compound  symmetry  case  theory  remark  result
monoclinic Au2InSn2  P21/m, No. 11  -  r2SCAN  -  elastic constant (C44) 16.2 GPa; elastic constant (C55) 18.2 GPa; elastic constant (C66) 17.9 GPa; elastic constant (C15) 2.5 GPa; elastic constant (C25) 6.3 GPa; elastic constant (C35) -0.2 GPa
Hf3Ca–a-HfO2 interface  -  -  r2SCAN  a learned potential made the glass  work function of the parted electrode 2.91 eV; unrelaxed work of separation 3.17 J/m²
orthorhombic HgGa2O4  Pnma, No. 62  temperature: 300  Boltzmann equation in the hybrid HSE06  -  mean lattice thermal conductivity in HSE06 at 300 K 6.97 W/(m K); lattice thermal conductivity in its worst direction at 300 K by the Boltzmann equation in HSE06 3.62 W/(m K); ratio of the best direction's lattice thermal conductivity to the worst's at 300 K by the Boltzmann equation in HSE06 3.61; mean width of the phonons, as a share of their frequency, in HSE06 at 300 K 2.0 %; share of the lattice thermal conductivity that is tunnelling between modes at 300 K by the Boltzmann equation in HSE06 6.00 %
monoclinic Cu6Cr3RhMo4O24  C2/c, No. 15  -  r²SCAN, with HSE06's ε∞  -  static dielectric constant 29.5
rhombohedral Y4PdCu2Zn  R-3m, No. 166  -  MACE-MPA-0 (machine-learned potential)  -  shear modulus (Hill average) 33.34 GPa; Young's modulus (Hill average) 86.12 GPa; elastic constant C11 114.1 GPa; elastic constant C12 47.22 GPa; elastic constant C13 44.72 GPa; elastic constant C33 118.6 GPa
orthorhombic WMnRhIr  Pmmm, No. 47  -  r2SCAN  -  site moments (W) -0.63 μB; site moments (Mn) 2.99 μB; site moments (Rh) -0.09 μB; site moments (Ir) -0.07 μB
tetragonal Ba3Sc2F12  P4/mbm, No. 127  mobile electrons  HSE06 + SOC  The electrons are so heavy that they may hop rather than move in bands, which the calculation assumes  Seebeck coefficient at 900 K (doping 1e+18 per cm³) -824 μV/K; Seebeck coefficient at 900 K (doping 1e+19 per cm³) -626 μV/K; Seebeck coefficient at 900 K (doping 1e+20 per cm³) -428 μV/K; Seebeck coefficient at 900 K (doping 1e+21 per cm³) -232 μV/K
tetragonal InScCu2O2Te2  P4mm, No. 99  at 5 GPa  r2SCAN  -  density of states within about 0.2 eV of the Fermi level 0.217 states/eV per atom
LaFeMoC2  I-4m2  -  HSEsol  -  density of states within about 0.4 eV of the Fermi level 0.352 states/eV per atom; energy of mixing from LaFe2C2 and LaMo2C2 in the I4/mmm structure 63.46 meV/atom
monoclinic Cs3Pb2CuCl9  C2/m, No. 12  -  r²SCAN+U+rVV10  -  band centre from the valence band top (filled shells, Cu 3d) -3.73 eV; electrons per atom (filled shells, Cl 3p) 5.6; band centre from the valence band top (filled shells, Cl 3p) -2.28 eV
orthorhombic CaAu5Zn2  Immm, No. 71  -  r2SCAN  -  reflectance (450 nm) 64 %; reflectance (550 nm) 76 %; reflectance (633 nm) 77 %; reflectance (650 nm) 77 %
Ta3Ga2  P4/mbm  (100) surface, ending in Ta over Ga and, on the other side, ending in Ga over Ta  r2SCAN  -  mean surface energy 2.70 J/m²; mean tensile surface stress averaged over directions 2.1 N/m
Bi7Ta3O18  P1  Co on Ta's site, site 1a at 0.19 0.84 0.19  r²SCAN with HSE06 band edges  further charges may be stable  emission width at 300 K (electron capture at charge -1) 0.49 eV
monoclinic TlCoScF6  C2/m, No. 12  -  r²SCAN+U shifted to the HSE06 gap  -  refractive index at long wavelengths 1.58; electronic permittivity 2.50; refractive index at 589 nm 1.60; birefringence at long wavelengths 0.009; birefringence at 589 nm 0.007; Abbe number 41
rhombohedral Ga2ZnGeO6  R3, No. 146  -  PBEsol  -  hole mass (harmonic mean over directions) 1.992 m_e; shear modulus (Hill average) 80.98 GPa; Young's modulus (Hill average) 214.7 GPa; elastic constant C11 361.3 GPa; elastic constant C12 174.1 GPa
orthorhombic FeZn  Pmma, No. 51  -  r2SCAN  -  plasma frequency 3.80 eV; rms Fermi velocity 4.19 ×10⁵ m/s; resistivity times mean free path 15.3 ×10⁻¹⁶ Ω m²; lowest plasma frequency 3.24 eV; highest plasma frequency 4.65 eV; resistivity times mean free path along best axis 10.9 ×10⁻¹⁶ Ω m²